Calculated properties

When EuS (Fm-3m) is measured, the C44 is 27.3 GPa (NaCl type, single crystal).
Q: What does BEEF-vdW give for rock salt EuS?
A: The elastic stiffness c33 is 119 GPa, the elastic stiffness c44 is 27.3 GPa and the elastic stiffness c66 is 27.3 GPa.

Task: estimate the HSE06 result for MgY₂ScN (space group P4/mmm, #123).
Answer: elastic stiffness c33 154.5 GPa, elastic stiffness c44 76.88 GPa, VRH Poisson's ratio 0.207, polycrystalline longitudinal elastic wave velocity vl 6.355 km s⁻¹, speed of sound (shear waves, polycrystal) 3.861 km s⁻¹ and Debye temperature from elastic wave velocities 456.6 K

Task: estimate the PBEsol result for Sc4AgAl3 (space group I4/mmm).
Answer: elastic stiffness c33 96.73 GPa, elastic stiffness c44 80.26 GPa, VRH Poisson's ratio 0.308, polycrystalline longitudinal elastic wave velocity vl 5.771 km s⁻¹, speed of sound (shear waves, polycrystal) 3.038 km s⁻¹ and Debye temperature from elastic wave velocities 378.2 K

Q: What does PBEsol give for Li2GeMoN4 (space group I-4)?
A: The elastic stiffness c33 is 155.5 GPa, the elastic stiffness c44 is 70.02 GPa, the VRH Poisson's ratio is 0.251, the polycrystalline longitudinal elastic wave velocity vl is 6.100 km s⁻¹, the speed of sound (shear waves, polycrystal) is 3.519 km s⁻¹ and the Debye temperature from elastic wave velocities is 511.4 K.

Q: What does rev-vdW-DF2 give for SiSb₂S₄ (space group R3̄m, #166)?
A: The elastic stiffness c33 is 45.37 GPa, the elastic stiffness c44 is 24.27 GPa and the VRH Poisson's ratio is 0.218.

Task: estimate the r2SCAN result for Sr3Al3Si2VO14 (space group P321).
Answer: elastic stiffness c33 218.2 GPa, elastic stiffness c44 68.07 GPa, VRH Poisson's ratio 0.280, polycrystalline longitudinal elastic wave velocity vl 6.950 km s⁻¹, speed of sound (shear waves, polycrystal) 3.842 km s⁻¹ and Debye temperature from elastic wave velocities 551.1 K

Measurements on MoC (hexagonal) find a Poisson's ratio of 0.204. Measurements on MoC (phase not stated) find a Debye temperature of 620 K.
Task: estimate the HSE06 result for gamma-MoC (space group P-6m2).
Answer: elastic stiffness c33 967.2 GPa, elastic stiffness c44 296.2 GPa, VRH Poisson's ratio 0.214, polycrystalline longitudinal elastic wave velocity vl 9.273 km s⁻¹, speed of sound (shear waves, polycrystal) 5.591 km s⁻¹ and Debye temperature from elastic wave velocities 851.0 K

When Mg2Sn (Fm-3m) is measured, the C44 is 36.6 GPa (300 K).
Q: What does PBE+D3 give for antifluorite Mg2Sn (space group Fm-3m)?
A: The elastic stiffness c33 is 79.0 GPa, the elastic stiffness c44 is 34.7 GPa and the elastic stiffness c66 is 34.7 GPa.

Task: estimate the optB86b-vdW result for Lu₂O₃ (space group Ia3̄, #206).
Answer: elastic stiffness c33 236 GPa, elastic stiffness c44 78.4 GPa and elastic stiffness c66 78.4 GPa

Task: estimate the r2SCAN result for Mg₂Y₃Al (space group P3̄m1, #164) (in the Mg₂Y₃In lattice).
Answer: elastic stiffness c33 112.1 GPa, elastic stiffness c44 27.58 GPa, VRH Poisson's ratio 0.210, polycrystalline longitudinal elastic wave velocity vl 5.003 km s⁻¹, speed of sound (shear waves, polycrystal) 3.031 km s⁻¹ and Debye temperature from elastic wave velocities 332.4 K

Q: What does PBEsol give for V2B (space group I4/mcm)?
A: The elastic stiffness c33 is 458.2 GPa, the elastic stiffness c44 is 232.3 GPa, the max. Γ phonon freq. (computed cell) is 635.2 cm-1, the VRH Poisson's ratio is 0.187, the polycrystalline longitudinal elastic wave velocity vl is 9.323 km s⁻¹ and the speed of sound (shear waves, polycrystal) is 5.784 km s⁻¹.

When KF (Fm-3m) is measured, the C44 is 12.52 GPa (single crystal, 300 K).
Task: estimate the optB86b-vdW result for KF (space group Fm-3m).
Answer: elastic stiffness c33 75.9 GPa, elastic stiffness c44 12.5 GPa and elastic stiffness c66 12.5 GPa

Q: What does r2SCAN give for LuAgO₂ (space group P6₃/mmc, #194)?
A: The elastic stiffness c33 is 298.5 GPa, the elastic stiffness c44 is 6.99 GPa and the VRH Poisson's ratio is 0.386.